Simulation summary

F4 Rb1 in P1 / r2SCAN / formation energy relative to the convex hull 12 meV/atom / cohesive energy (E_coh) 2.10 eV atom⁻¹ / density 2.98 g/cc
Ba1 F8 Ni2 in C2 / r2SCAN+U / formation energy relative to the convex hull 38 meV/atom / density 4.43 g/cc
Ra2CmMoO6 in I4/mmm / r2SCAN+U / formation energy relative to the convex hull 0.0 meV/atom / density 9.26 g/cc / total magnetic moment 0.00 μB per formula unit / formation energy with SOC -2.907 eV atom⁻¹
BaCa2WN4 in Pbca / r2SCAN / formation energy relative to the convex hull 0.0 meV/atom / cohesive energy (E_coh) 5.41 eV atom⁻¹ / density 5.44 g/cc / formation energy with SOC -1.243 eV atom⁻¹
C6H16N2O7P2Zn in P-1 / r2SCAN+rVV10 / formation energy relative to the convex hull 131 meV/atom / cohesive energy (E_coh) 4.36 eV atom⁻¹ / density 2.10 g/cc
Ba1 Co2 O8 P2 in P2_1/c / r2SCAN+U / formation energy relative to the convex hull 15 meV/atom / density 3.94 g/cc
H5 N1 O7 S2 in P2_1/c / r2SCAN+rVV10 / formation energy relative to the convex hull 4 meV/atom / cohesive energy (E_coh) 3.94 eV atom⁻¹ / density 2.10 g/cc
B6 Ba8 Ca1 N12 in Pm-3m / r2SCAN / formation energy relative to the convex hull 3 meV/atom / cohesive energy (E_coh) 5.42 eV atom⁻¹ / density 4.60 g/cc
Br6 Rb1 W1 in C2/c / r2SCAN+U+rVV10 / formation energy relative to the convex hull 2 meV/atom / density 5.04 g/cc
SrCaCr(PO4)2 in P-1 / r2SCAN+U / formation energy relative to the convex hull 34 meV/atom / density 3.73 g/cc
Ag2MgGeS4 in Pmn21 / r2SCAN / formation energy relative to the convex hull 8 meV/atom / cohesive energy (E_coh) 3.54 eV atom⁻¹ / density 4.09 g/cc
BaPb2SnBr8 in P2/m / r2SCAN+rVV10 / formation energy relative to the convex hull 73 meV/atom / cohesive energy (E_coh) 3.28 eV atom⁻¹ / density 4.88 g/cc / formation energy with SOC -1.250 eV atom⁻¹